crystal	symmetry	functional	remark	total magnetic moment per formula unit [μB]
LuFe2P2	I4/mmm	PBE	-	0.00
CaSn3Ge4Te8	Cm	r2SCAN+rVV10	-	0.00
tetragonal Cr3Pt9Ga4	P4/mmm, #123	PBE	another spin order may be lower	3.87
orthorhombic Pt2ZnBi2	Immm, #71	r2SCAN	-	0.00
tetragonal Fe6CoRh	I4/mmm, #139	r2SCAN	-	19.37
cubic MgRhSb	F-43m, #216	r2SCAN	-	0.00
tetragonal Y11Si10	I4/mmm, #139	r2SCAN	-	0.6
trigonal MgZnBe4N4	P-3m1, #164	HSEsol	-	0.00
tetragonal BaLu4In5	P4/mmm, #123	PBE	-	0.00
Sr2ZrSnSi2O10	P-1	HSE06	-	0.00
brannerite PuTi2O6	-	r2SCAN	-	4.00
tetragonal Ag2Pd14Te9	I4/m, #87	PBEsol	-	0.00